| formula | symmetry | functional | mean bond length between the Te site and its 2 nearest neighbours [Å] |
|---|---|---|---|
| monoclinic tellurium | C2/c, No. 15 | rev-vdW-DF2 | 2.889 |